First-principles data

When a vanadium substitutional on copper in Cu3Au-type PdCu3 (1 in every 24 substituted) is calculated with r2SCAN meta-GGA, the electronic density of states near the Fermi level (within about 0.4 eV) is 0.363 states/eV per atom, the spin polarisation in the vicinity of the Fermi level is 16.90 %, the net magnetic moment of the simulation cell (spin only) is 1.571 μ_B and the largest atomic spin magnetic moment is 1.570 μ_B.
When the point defect Pb_Ga (4-fold site) in triclinic In4Ga2N5As (space group P1) (1 in every 4 substituted) is calculated with r2SCAN meta-GGA, the electronic density of states near the Fermi level (within about 0.4 eV) is 0.059 states/eV per atom.
We ran rev-vdW-DF2 on ReTe2 (space group P63/mmc) and found that its electronic density of states near the Fermi level (within about 0.4 eV) is 0.810 states/eV per atom.
We ran OFR2 on orthorhombic Hf10Zn4AlGa (space group Cmmm) and found that its electronic density of states near the Fermi level (within about 0.4 eV) is 0.813 states/eV per atom.
We ran HISS on D022 TiAl3 and found that its electronic density of states near the Fermi level (within about 0.4 eV) is 0.326 states/eV per atom and its highest Gamma-point phonon wavenumber of the calculated cell is 372.6 cm^-1.
We ran r²SCAN+D3(BJ) on trigonal NbMo3Se7Te (space group P3m1) and found that its electronic density of states near the Fermi level (within about 0.4 eV) is 0.254 states/eV per atom.
We ran rSCAN on tetragonal MnSnNi6 (space group P4/mmm) and found that its electronic density of states near the Fermi level (within about 0.4 eV) is 0.662 states/eV per atom, its spin polarisation in the vicinity of the Fermi level is -25.92 % and its largest atomic spin magnetic moment is 3.625 μ_B.
We ran r2SCAN meta-GGA on the point defect Mn_Fe in tetragonal Ti2FeIr (space group P4/mmm) (1 in every 8 substituted) and found that its electronic density of states near the Fermi level (within about 0.4 eV) is 0.561 states/eV per atom, its spin polarisation in the vicinity of the Fermi level is 29.18 %, its net magnetic moment of the simulation cell (spin only) is 4.874 μ_B and its largest atomic spin magnetic moment is 1.854 μ_B.